Simulation summary

1. orthorhombic Cu2InF6 (Pnnm): r2SCAN root-mean-square displacement of copper atoms along a at 298 K 0.136 Å, b-axis RMS displacement of Cu at 298 K 0.119 Å, root mean square atomic displacement (Cu, ∥ c, 298 K) 0.098 Å, root-mean-square displacement of indium atoms along a at 298 K 0.124 Å, b-axis RMS displacement of In at 298 K 0.098 Å, root mean square atomic displacement (In, ∥ c, 298 K) 0.098 Å
2. SrZnMn(PO4)2 (P-1): r2SCAN+U root-mean-square displacement of manganese atoms along a at 298 K 0.084 Å, b-axis RMS displacement of Mn at 298 K 0.100 Å, root mean square atomic displacement (Mn, ∥ c, 298 K) 0.089 Å, root-mean-square displacement of phosphorus atoms along a at 298 K 0.070 Å, b-axis RMS displacement of P at 298 K 0.080 Å, root mean square atomic displacement (P, ∥ c, 298 K) 0.076 Å